Calculated properties

Calculations on boron at the silicon position paired with tin at the germanium position in zinc blende SiGe (ordered alloy) with r2SCAN (remark: B_Si–Sn_Ge(-1) can rearrange into a lower defect; B_Si(-1) can rearrange into a lower defect; Sn_Ge(0) can rearrange into a lower defect) yield a complex binding energy ((B_{Si}–Sn_{Ge})′ from B_{Si}′ + Sn_{Ge}×, positive means attraction) of 0.16 eV. With r2SCAN, we obtain for K4IrO4 (potassium iridium oxide) (C2/m) a Pugh ratio (K/G) of 1.96, a longitudinal sound velocity vL of 3.79 km s⁻¹, a shear-wave speed cs of 2.09 km s⁻¹, an average sound velocity of 2.33 km s⁻¹, a Debye temperature (ΘD) of 260 K and a minimum lattice thermal conductivity of 0.62 W m-1 K-1. Calculations on the tetragonal GeO2 (110)/tetragonal CuAlSe2 (101) interface with r²SCAN+rVV10 with HSE06 band edges yield a valence band offset ΔEv (positive if lower in CuAlSe2) of -3.45 eV and a conduction band offset ΔEc (positive if lower in CuAlSe2) of -2.01 eV. Calculations on holes in CuPt-ordered Ga2AsP with r²SCAN + SOC yield a maximum S²σ/τ at 300 K of 8.8 ×10¹⁰ W/(m K² s), a maximum S²σ/τ at 600 K of 31 ×10¹⁰ W/(m K² s) and a maximum S²σ/τ at 900 K of 60 ×10¹⁰ W/(m K² s). Calculations on intermetallic HfNbMoZn (P4mm) with r2SCAN yield an EFG tensor eigenvalue Vzz for Hf of 4.12 ×10²¹ V/m², a Hf-site field-gradient asymmetry parameter of 0.00, a size of the Hf NMR quadrupolar coupling CQ of 336 MHz, a highest nuclear quadrupole resonance frequency of hafnium of 71.9 MHz, an EFG tensor eigenvalue Vzz for Nb of 3.95 ×10²¹ V/m² and a Nb-site field-gradient asymmetry parameter of 0.00. With HSE06 + SOC, we obtain for holes in MgPTe3 (C2/m) a thermopower S with 1e+18 carriers/cm³ at 300 K of 552 uV/K, a thermopower S with 1e+19 carriers/cm³ at 300 K of 357 uV/K, a thermopower S with 1e+20 carriers/cm³ at 300 K of 178 uV/K and a thermopower S with 1e+21 carriers/cm³ at 300 K of 48 uV/K. With r²SCAN+rVV10 with HSE06 band edges, we obtain for the orthorhombic Si2CN4 (100)/tetragonal CaO2 (001) interface a valence band offset ΔEv (positive if lower in CaO2) of 1.00 eV and a conduction band offset ΔEc (positive if lower in CaO2) of 1.66 eV. With r²SCAN shifted to the HSE06 gap, we obtain for LiPuS2 (lithium plutonium sulfide) (R-3m) a refractive index in the long-wavelength limit of 2.49, an optical permittivity ε_opt of 6.22, a refractive index at a wavelength of 589 nm of 3.01, a static electronic birefringence of 0.354, a birefringence value (Δn) at λ = 589 nm of 0.799 and a direct-transition absorption onset at α = 1 × 10⁴ cm⁻¹ of 2.13 eV.